Computed values

HSE06 gives TaTcIrAl (P4/nmm) a calculated VBM–CBM gap of 0.00 eV.
PBEsol predicts that iron diboride (Pmmn) has a ΔH$_f$ of -0.33 eV/atom.
r2SCAN+U gives AgNiPd$_2$O$_6$ (C2/m) a C$_{11}$ of 216 GPa, a C$_{12}$ of 67.6 GPa, a C$_{13}$ of 35.5 GPa, a C$_{22}$ of 245 GPa, a C$_{23}$ of 42.5 GPa and a C$_{33}$ of 81.6 GPa.
r2SCAN gives FePtAl (Cmcm) a ΔH$_f$ of -0.66 eV/atom.
r2SCAN gives ordered Ge$_{0.5}$Sn$_{0.5}$VC (P3m1) a density of 5.489 g cm⁻³, a mean NN distance of 2.099 angstrom, a unit-cell parameter a of 3.357 angstrom, a lattice parameter c of 9.836 angstrom and an avg. 1NN shell distance (V site) of 1.999 angstrom.
HSE06 predicts that the (100) surface of AgPSe (Pnma) (18.4 Å thick) has a mean density of states in a window of roughly ±0.2 eV centred on E$_F$ of 0.054 states/eV per atom.
vdW-DF2 predicts that δ-Al$_3$Ni$_2$ has a mean density of states in a window of roughly ±0.2 eV centred on E$_F$ of 0.271 states/eV per atom.
r2SCAN predicts that Cs$_2$BaP$_2$O$_6$ (R-3m) has an energy above the convex hull of 10 meV/atom, an energy of cohesion of 5.09 eV/atom and a density of 4.41 g cm⁻³.
r2SCAN gives SrLa$_2$Si$_2$ (P4/mbm) a d$_{NN}$(Si–Si) of 2.41 angstrom, a closest La–Si contact distance of 3.26 angstrom and a closest Sr–Si contact distance of 3.26 angstrom.
PBEsol gives Hf$_2$TiGe$_2$ (P4/mbm) an atomic volume of 17.5 A^3/atom.
r2SCAN+U gives Mg$_5$Ni$_2$O$_8$ (Immm) a K$_0$ of 161 GPa.
r2SCAN+rVV10 predicts that Ba$_5$Bi$_3$F (I4/mcm) has a K$_0$ of 28 GPa.
r2SCAN predicts that Sr3Al2Ge2 (Immm) (remark: without LO-TO splitting) has a top zone-centre optical mode of 388 1/cm.
r2SCAN+rVV10 gives the (001) surface of Y$_4$In$_2$O (I4/mmm) a surface energy per unit area of 0.89 J m-2.
HSE06 predicts that a neutral Cu vacancy defect ($\mathrm{v_{Cu}}$) (next to 4 Al and 8 Pt) in RuPt$_4$Cu$_2$Al (P4/mmm) (supercell size: 32 atoms) has a mean density of states in a window of roughly ±0.4 eV centred on E$_F$ of 0.535 states/eV per atom.
HSE06 gives interstitial Cu ($\mathrm{Cu_{i}}$) in non-crystalline Sc$_2$O$_3$ (mean value for the sites sampled) (remark: this method missed its lab check; a learned potential made the glass) a vertical charge transition level above the VBM, charge +3 to +2 of 1.91 eV, a vertical defect level below E$_c$, charge state +3 to +2 of 3.58 eV, a vertical charge transition level above the VBM, charge +2 to +1 of 3.77 eV, a vertical defect level below E$_c$, charge state +2 to +1 of 1.72 eV, a vertical charge transition level above the VBM, charge +1 to +2 of 0.64 eV and a vertical defect level below E$_c$, charge state +1 to +2 of 4.85 eV.